First-principles data

When HgAt3 [C2] is calculated with r²SCAN+rVV10, the ⟨V_Bader⟩(Hg) is 28.7 Å³ and the ⟨V_Bader⟩(At) is 48.1 Å³.
When the chromium tin fluoride CrSn2F11 [Iba2] is calculated with r²SCAN+U, the ⟨V_Bader⟩(Cr) is 7.9 Å³, the ⟨V_Bader⟩(Sn) is 9.0 Å³ and the ⟨V_Bader⟩(F) is 12.6 Å³.
We ran r²SCAN+rVV10 on Pt(NH3)4Cl2·4NH3 [P21/c] and found that its ⟨V_Bader⟩(Pt) is 26.6 Å³, its ⟨V_Bader⟩(N) is 17.1 Å³, its ⟨V_Bader⟩(H) is 3.6 Å³ and its ⟨V_Bader⟩(Cl) is 32.7 Å³.
When BiCrTeO6 [P-31c] is calculated with r²SCAN+U, the ⟨V_Bader⟩(Bi) is 17.8 Å³, the ⟨V_Bader⟩(Cr) is 7.7 Å³, the ⟨V_Bader⟩(Te) is 8.6 Å³ and the ⟨V_Bader⟩(O) is 13.6 Å³.
When Ba3NdRu2O9 [P63/mmc] is calculated with DFT-r2SCAN, the ⟨V_Bader⟩(Ba) is 23.5 Å³, the ⟨V_Bader⟩(Nd) is 15.7 Å³, the ⟨V_Bader⟩(Ru) is 9.9 Å³ and the ⟨V_Bader⟩(O) is 13.6 Å³.
When Zr5Ge3Si [P63/mcm] is calculated with DFT-r2SCAN, the ⟨V_Bader⟩(Zr) is 15.5 Å³, the ⟨V_Bader⟩(Ge) is 24.2 Å³ and the ⟨V_Bader⟩(Si) is 19.8 Å³.
When C10H9NO3 [P-1] is calculated with r²SCAN+rVV10, the ⟨V_Bader⟩(C) is 9.1 Å³, the ⟨V_Bader⟩(H) is 5.7 Å³, the ⟨V_Bader⟩(O) is 16.7 Å³ and the ⟨V_Bader⟩(N) is 13.4 Å³.
When Cd(NO3)(OH)·H2O [Pbca] is calculated with r²SCAN+rVV10, the ⟨V_Bader⟩(Cd) is 14.7 Å³, the ⟨V_Bader⟩(N) is 5.7 Å³, the ⟨V_Bader⟩(H) is 1.8 Å³ and the ⟨V_Bader⟩(O) is 14.9 Å³.